Computed values

r2SCAN+D3(BJ) run on trigonal Sn₂S₂SeTe (space group P3m1), -1% uniaxial strain along [1-100] (remark: without LO-TO splitting) finished: highest optical phonon frequency at Γ = 318 cm⁻¹